Simulation summary

Sc11Nb3O24 in #1, vacant O site, Wyck. 1a, frac. coords. 0.31 0.76 0.12 | r2SCAN with HSE06 band edges (remark: further charges may be stable) | ZPL position for hole capture by a center of charge +1 3.51 eV
Sr7Zr(BO3)6 in R-3, O vacancy, site 18f at 0.01 0.74 0.8 | r2SCAN with HSE06 band edges | ZPL position for hole capture by a center of charge +1 3.08 eV | reorganisation energy λ for hole capture by a centre of charge +1 2.34 eV | average phonon energy ⟨ħω⟩ for hole trapping at a defect of charge +1 77 meV | lower-bound Huang-Rhys factor for capture of a hole by the defect with charge +1 30.4 | crossing-point barrier for nonradiative multiphonon hole capture by the center in charge state +1 0.06 eV
RbZn4(BO3)3 in P2/c, Be on B's site, site 2f at 0.5 0.65 0.25 | r2SCAN with HSE06 band edges (remark: further charges may be stable) | ZPL of the conduction-band-to-defect transition (initial charge state 0) 3.59 eV | lattice reorganization energy λ (e⁻ capture, initial q = 0) 0.88 eV | ⟨ħω⟩ (e⁻ capture, initial q = 0) 82 meV | Huang–Rhys factor S (lower bound, electron capture, q = 0) 10.7 | classical activation energy for non-radiative electron capture by a centre of charge 0 2.07 eV | Eem (radiative e⁻ capture, initial charge 0) 2.70 eV
FrSc(SeO4)2 in P-3, interstitial O | r2SCAN with HSE06 band edges | ZPL position for hole capture by a center of charge -2 4.07 eV | reorganisation energy λ for hole capture by a centre of charge -2 1.17 eV | average phonon energy ⟨ħω⟩ for hole trapping at a defect of charge -2 57 meV | lower-bound Huang-Rhys factor for capture of a hole by the defect with charge -2 20.5 | crossing-point barrier for nonradiative multiphonon hole capture by the center in charge state -2 1.79 eV | peak emission energy Eem for hole capture at charge -2 (if radiative) 2.90 eV
half-Heusler ScPdSb, N on the Sb site | r2SCAN with HSE06 band edges (remark: further charges may be stable) | ZPL of the conduction-band-to-defect transition (initial charge state -1) 0.24 eV | lattice reorganization energy λ (e⁻ capture, initial q = -1) 0.06 eV | Eem (radiative e⁻ capture, initial charge -1) 0.18 eV | PL band width W(300 K) for electron capture by the -1 state 0.13 eV
Ca2PdO4 in #55, Pd on the Ca site | r2SCAN with HSE06 band edges (remark: further charges may be stable) | ZPL position for hole capture by a center of charge 0 1.37 eV | reorganisation energy λ for hole capture by a centre of charge 0 0.51 eV | average phonon energy ⟨ħω⟩ for hole trapping at a defect of charge 0 37 meV | lower-bound Huang-Rhys factor for capture of a hole by the defect with charge 0 13.8 | crossing-point barrier for nonradiative multiphonon hole capture by the center in charge state 0 0.36 eV | peak emission energy Eem for hole capture at charge 0 (if radiative) 0.86 eV
ScVTe2O8 in P21/c, Te on V's site | r2SCAN+rVV10 with HSE06 band edges | ZPL of the conduction-band-to-defect transition (initial charge state 0) 2.18 eV | lattice reorganization energy λ (e⁻ capture, initial q = 0) 1.37 eV | Eem (radiative e⁻ capture, initial charge 0) 0.82 eV | PL band width W(300 K) for electron capture by the 0 state 0.72 eV
cubic Y2O3 in Ia-3, F on O's site | HSE06 (remark: further charges may be stable) | ZPL position for hole capture by a center of charge 0 5.06 eV | reorganisation energy λ for hole capture by a centre of charge 0 1.25 eV | average phonon energy ⟨ħω⟩ for hole trapping at a defect of charge 0 50 meV | lower-bound Huang-Rhys factor for capture of a hole by the defect with charge 0 24.8 | crossing-point barrier for nonradiative multiphonon hole capture by the center in charge state 0 2.91 eV | peak emission energy Eem for hole capture at charge 0 (if radiative) 3.81 eV
MgO, Ag in an interstitial position | HSE06 | ZPL position for hole capture by a center of charge 0 5.64 eV | reorganisation energy λ for hole capture by a centre of charge 0 0.80 eV | average phonon energy ⟨ħω⟩ for hole trapping at a defect of charge 0 84 meV | crossing-point barrier for nonradiative multiphonon hole capture by the center in charge state 0 7.36 eV | peak emission energy Eem for hole capture at charge 0 (if radiative) 4.84 eV | emission FWHM at room temperature for hole capture in charge state 0 0.63 eV
Cd4BeS5 in #82, interstitial S | r2SCAN with HSE06 band edges | ZPL of the conduction-band-to-defect transition (initial charge state +1) 1.75 eV | lattice reorganization energy λ (e⁻ capture, initial q = +1) 0.51 eV | Eem (radiative e⁻ capture, initial charge +1) 1.25 eV | PL band width W(300 K) for electron capture by the +1 state 0.42 eV
delafossite AgAlO2 in R-3m, Ti on Al's site | r2SCAN with HSE06 band edges (remark: further charges may be stable) | ZPL position for hole capture by a center of charge 0 2.13 eV | reorganisation energy λ for hole capture by a centre of charge 0 0.40 eV | average phonon energy ⟨ħω⟩ for hole trapping at a defect of charge 0 77 meV | lower-bound Huang-Rhys factor for capture of a hole by the defect with charge 0 5.1 | crossing-point barrier for nonradiative multiphonon hole capture by the center in charge state 0 1.89 eV | peak emission energy Eem for hole capture at charge 0 (if radiative) 1.73 eV
InGa2N3 in #36, vacant Ga site | r2SCAN with HSE06 band edges (remark: further charges may be stable) | ZPL of the conduction-band-to-defect transition (initial charge state +2) 1.11 eV | lattice reorganization energy λ (e⁻ capture, initial q = +2) 0.76 eV | ⟨ħω⟩ (e⁻ capture, initial q = +2) 45 meV | Huang–Rhys factor S (lower bound, electron capture, q = +2) 16.8 | classical activation energy for non-radiative electron capture by a centre of charge +2 0.04 eV
ordered Ga0.25Al0.75N in #31, N on the Ga site | r2SCAN with HSE06 band edges | ZPL of the conduction-band-to-defect transition (initial charge state 0) 2.51 eV | lattice reorganization energy λ (e⁻ capture, initial q = 0) 2.41 eV | ⟨ħω⟩ (e⁻ capture, initial q = 0) 41 meV | Huang–Rhys factor S (lower bound, electron capture, q = 0) 59.5 | classical activation energy for non-radiative electron capture by a centre of charge 0 0.00 eV
Li5TaO5 in #12, interstitial O | r2SCAN with HSE06 band edges | ZPL of the conduction-band-to-defect transition (initial charge state -1) 2.88 eV | lattice reorganization energy λ (e⁻ capture, initial q = -1) 1.66 eV | ⟨ħω⟩ (e⁻ capture, initial q = -1) 63 meV | Huang–Rhys factor S (lower bound, electron capture, q = -1) 26.4 | classical activation energy for non-radiative electron capture by a centre of charge -1 0.22 eV | Eem (radiative e⁻ capture, initial charge -1) 1.22 eV
LiSi2N3 in #36, O on the N site, Wyck. 4a, frac. coords. 0 0.23 0.57 | r2SCAN with HSE06 band edges | ZPL position for hole capture by a center of charge -1 4.40 eV | reorganisation energy λ for hole capture by a centre of charge -1 1.73 eV | average phonon energy ⟨ħω⟩ for hole trapping at a defect of charge -1 76 meV | lower-bound Huang-Rhys factor for capture of a hole by the defect with charge -1 22.6 | crossing-point barrier for nonradiative multiphonon hole capture by the center in charge state -1 1.04 eV | peak emission energy Eem for hole capture at charge -1 (if radiative) 2.68 eV
Na5Nd4Si4O16F in I-4, Mg on Nd's site | r2SCAN with HSE06 band edges (remark: further charges may be stable) | ZPL of the conduction-band-to-defect transition (initial charge state 0) 4.41 eV | lattice reorganization energy λ (e⁻ capture, initial q = 0) 1.52 eV | ⟨ħω⟩ (e⁻ capture, initial q = 0) 64 meV | Huang–Rhys factor S (lower bound, electron capture, q = 0) 23.5 | classical activation energy for non-radiative electron capture by a centre of charge 0 1.38 eV | Eem (radiative e⁻ capture, initial charge 0) 2.89 eV